SiSe2 (Ibam) by r²SCAN => volumetric mass density 3.37 g/cm3, energy relative to competing phases 9 meV per atom, atomisation energy per atom 3.76 eV per atom; vs experimental value: density = 3.65 g/cm³; SiSe2 (phase not stated): cohesive energy = 3.61 eV per atom (heats of formation)
Rb3HgF5 (P4/mmm) by r²SCAN => volumetric mass density 4.68 g/cm3, atomisation energy per atom 3.25 eV per atom
rhombohedral boron monosulfide by r²SCAN => volumetric mass density 2.46 g/cm3, energy relative to competing phases 6 meV per atom, atomisation energy per atom 5.02 eV per atom
trigonal potassium hexahydridosilicate by r²SCAN => volumetric mass density 1.69 g/cm3, energy relative to competing phases 18 meV per atom, atomisation energy per atom 2.50 eV per atom
orthorhombic Li₂ZnO₂ (P222) by r²SCAN => volumetric mass density 3.72 g/cm3, energy relative to competing phases 121 meV per atom, atomisation energy per atom 3.80 eV per atom
tetragonal Gd₂MgSe₄ (I-42d) by r²SCAN => volumetric mass density 5.48 g/cm3, energy relative to competing phases 47 meV per atom, atomisation energy per atom 4.74 eV per atom
orthorhombic LiGa₂BrCl₆ (Fdd2) by r2SCAN+rVV10 => volumetric mass density 2.30 g/cm3, energy relative to competing phases 39 meV per atom, atomisation energy per atom 3.15 eV per atom
triclinic MgMn₃NCl₅ (P-1) by r2SCAN+U+rVV10 => volumetric mass density 3.29 g/cm3
orthorhombic ScCoSn (Pnma) by r²SCAN => volumetric mass density 6.65 g/cm3, energy relative to competing phases 15 meV per atom, atomisation energy per atom 4.46 eV per atom, density of states at the Fermi level 0.32 per eV per atom
Sr2FeRhO6 (I4/mmm) by r2SCAN+U => volumetric mass density 5.91 g/cm3, energy relative to competing phases 8 meV per atom
rhombohedral ordered SnSe₀.₅S₁.₅ (R-3m) by r²SCAN => volumetric mass density 4.47 g/cm3, energy relative to competing phases 10 meV per atom, atomisation energy per atom 3.45 eV per atom
tetragonal LiNiAl₅ (P4/mmm) by r²SCAN => volumetric mass density 3.10 g/cm3, atomisation energy per atom 3.74 eV per atom, density of states at the Fermi level 0.289 per eV per atom
antiperovskite Y₃SnC by r2SCAN+rVV10 => volumetric mass density 5.71 g/cm3, atomisation energy per atom 5.65 eV per atom, density of states at the Fermi level 0.43 per eV per atom
AcOs2P2 (I4/mmm) by PBE => volumetric mass density 11.62 g/cm3, energy relative to competing phases 21 meV per atom, atomisation energy per atom 6.23 eV per atom, density of states at the Fermi level 0.63 per eV per atom
tetragonal MgFeGe (P4/nmm) by r2SCAN+rVV10 => volumetric mass density 5.33 g/cm3, energy relative to competing phases 47 meV per atom, atomisation energy per atom 3.77 eV per atom, density of states at the Fermi level 0.41 per eV per atom
tetragonal Mg₂Ir₅CuB₂ (P4/mbm) by r²SCAN => volumetric mass density 14.30 g/cm3, energy relative to competing phases -21 meV per atom, atomisation energy per atom 5.95 eV per atom, density of states at the Fermi level 0.38 per eV per atom